Task: estimate the r2SCAN meta-GGA result for the interchange of one O atom and one Te atom in paratellurite (TeO2) (charge: 0) (remark: ends as another defect, in which an exchanged atom lies far from the site that it was given).
Answer: energy to exchange two nearby atoms 6.21 eV

Task: estimate the r2SCAN meta-GGA result for Mg and Y on each other's sites in B2 YMg [Pm-3m] (charge: 0).
Answer: energy to exchange two nearby atoms 1.06 eV

Task: estimate the r2SCAN meta-GGA result for the interchange of one Bi atom and one In atom in InBiBa4O8 [Cmmm] (charge: 0).
Answer: energy to exchange two nearby atoms 0.51 eV

Q: What does r2SCAN meta-GGA give for the interchange of one Al atom and one Ta atom in Al2Ta3C [P4_132] (charge: 0)?
A: The energy to exchange two nearby atoms is 2.68 eV.

Q: What does r2SCAN meta-GGA give for In and Pd on each other's sites in Pd2In3 [P-3m1] (charge: 0)?
A: The energy to exchange two nearby atoms is 1.79 eV.

Q: What does r2SCAN meta-GGA give for the interchange of one Au atom and one Ge atom in Au5Ca6Ge [Cmmm] (charge: 0)?
A: The energy to exchange two nearby atoms is -0.17 eV.

Task: estimate the r2SCAN meta-GGA result for the interchange of one W atom and one Zn atom in sanmartinite (WZnO4) (charge: 0).
Answer: energy to exchange two nearby atoms 3.69 eV

Task: estimate the r2SCAN+rVV10 result for the interchange of one Mn atom and one Sb atom in monoclinic MnSb2S4 (charge: 0).
Answer: energy to exchange two nearby atoms 0.61 eV

Q: What does r2SCAN+rVV10 give for Si and Te on each other's sites in ZrSiTe [P4/nmm] (charge: 0)?
A: The energy to exchange two nearby atoms is 2.75 eV.

Task: estimate the r2SCAN meta-GGA result for the interchange of one Cr atom and one Ga atom in GaCr3N [P-4m2] (charge: 0).
Answer: energy to exchange two nearby atoms 2.32 eV

Q: What does r2SCAN meta-GGA give for the interchange of one Cr atom and one Pd atom in Cr2PdAg2S6 [C2/m] (charge: 0)?
A: The energy to exchange two nearby atoms is 0.29 eV.

Task: estimate the r2SCAN meta-GGA result for the interchange of one Bi atom and one Mg atom in VMg2BiO6 [Cmcm] (charge: 0).
Answer: energy to exchange two nearby atoms 1.82 eV

Q: What does r2SCAN meta-GGA give for the interchange of one La atom and one Si atom in La5Si3 [I4/mcm] (charge: 0)?
A: The energy to exchange two nearby atoms is 2.84 eV.

Task: estimate the r2SCAN meta-GGA result for the interchange of one Si atom and one Zr atom in reidite (ZrSiO4) (charge: 0) (remark: ends as another defect, in which an exchanged atom lies far from the site that it was given).
Answer: energy to exchange two nearby atoms 4.09 eV

Q: What does r2SCAN meta-GGA give for Cu and La on each other's sites in La2Cu2O5 [C2/c] (charge: 0) (remark: ends as another defect, in which an exchanged atom lies far from the site that it was given)?
A: The energy to exchange two nearby atoms is 1.60 eV.

Q: What does r2SCAN meta-GGA give for the interchange of one Fe atom and one Ta atom in FeTaGe [Pnma] (charge: 0)?
A: The energy to exchange two nearby atoms is 1.54 eV.